Computed values

formula, space group, case, theory, remark, result
As7 Ga8 Sb1, F-43m, -, HSE06, -, formation enthalpy -0.41 eV per atom
Am2 At1 Br3, P6_3mc, -, r²SCAN+rVV10, -, ΔE_hull 74 meV per atom; calculated density 6.97 g/cm^3; formation energy with SOC -1.737 eV per atom
Ge1 Pd2, P31m, "substitutional Sb impurity at the Ge site (Sb_Ge) (site 2 of 2), 1/9 substitution", PBEsol, -, energy of substitution 0.33 eV
Br4 Cl3 Cr3 S1, P3m1, -, HSE06, -, calculated electronic band gap 2.74 eV
Y3Bi5O12, I-43m, -, r2SCAN, -, electron polaron coupling constant α 3.46; binding energy of the electron polaron 190 meV; polaronic electron mass 4.0 m₀; average LO phonon energy 52 meV
C1 Sc3, R-3m, -, r2SCAN, -, dNN(Sc–C) 2.28 Å; minimum Sc–Sc interatomic distance 3.11 Å
scheelite-type BaMoO4, -, substitutional Y impurity at the Ba site (Y_Ba), r²SCAN with HSE06 band edges, further charges may be stable, N_unpaired (q = +1) 0.00; N_unpaired (q = 0) 1
TcH3C2O2Cl2, P-1, -, HSE06, -, high-frequency dielectric constant ε∞ 3.45; index of refraction (n) 1.86; birefringence δ 0.256; below-gap reflectance 0.090; αel 14.4 Å³ per formula unit
Ga1 In1 O4 Zn1, R3m, 300 K, r2SCAN, -, cubic anharmonicity of the forces at classical thermal amplitudes as a percentage of the harmonic term 16; four-phonon share of heat-carrying phonon scattering in per cent 6; percentage contribution of tunneling to thermal conductivity 1
Pt1 Te4 Ti1, P-3m1, -, rev-vdW-DF2, -, mean atomic volume 26.4 Å3/atom
Ag1 Pd2 W1, P4/mmm, "+1.5% (001) biaxial strain, out-of-plane dimension fixed", r2SCAN, -, "electronic density of states near the Fermi level (within about 0.2 eV) 0.457 states/eV per atom; Fermi velocity averaged over the Fermi surface 5.681 10⁵ m/s; E(ε) − E(0) 9.132 meV per atom; average in-plane normal stress (+ tensile, − compressive) 6.121 GPa"
La3 Pt2, R-3, -, r²SCAN+rVV10, -, net spin moment 0.00 Bohr magnetons per atom